TM gives TaNbAs2Se2 [C2/c] (remark: doubtful: the cell and its end members may not have kept one structure) an energy of mixing from TaAsSe and NbAsSe in the Immm structure of -1.844 meV/atom.